Calculations on Hf2MoB2 (Immm) with r2SCAN yield an ε2^inter(0.5 eV) of 74, an ε2^inter(0.75 eV) of 48, an ε2^inter(1 eV) of 34, an ε2^inter(1.25 eV) of 28, an ε2^inter(1.5 eV) of 25 and an ε2^inter(2 eV) of 20. Calculations on BaCa2Al9 (R-3m) with r2SCAN yield an ωp of 3.95 eV, a vF,rms of 5.20 ×10⁵ m/s, a resistivity–mean free path product (ρλ) of 17.9 ×10⁻¹⁶ Ω m², a smallest principal plasma frequency of 3.86 eV, a max. plasma freq. of 4.12 eV and a ρλ product along the best axis of 16.5 ×10⁻¹⁶ Ω m². With phonons alone in r²SCAN, at 300 K, we obtain for ordered MoGa0.75Al4.25 (P321) (spin-orbit: if heavy) a resistivity due to electron-phonon scattering at 300 K of 13.54 μΩ cm and a conduction-electron mean free path at 300 K calculated with r2SCAN plus any correction for spin-orbit interaction of 19.1 nm. With r²SCAN+rVV10, we obtain for the (201) surface plane of NF3 (trifluoramine) (Pnma) an E_surf of 0.09 J/m^2.